| Formula | Space group | Theory | Lowest q = 0 optical phonon frequency ν_opt (minus sign if imaginary) [cm^-1] | Average linear thermal expansion coefficient at 300 K [10⁻⁶/K] | Overall Grueneisen parameter (T = 300 K) | Heat capacity at constant pressure (300 K) [J/(mol K)] | Entropy at 298.15 K [J/(mol K)] |
|---|---|---|---|---|---|---|---|
| monoclinic MgSn2HgSe4 | P2/m, #10 | PET-OMAD-S (machine-learned potential) | 36.54 | 22.50 | 2.289 | 203.68 | 363.68 |